Simulation summary

We ran DFT-r2SCAN on In1 Lu1 Pd1 in P-62m, hexagonal and found that its 450 nm reflectance is 48 %, its 550 nm reflectance is 49 %, its 633 nm reflectance is 54 % and its 650 nm reflectance is 54 %.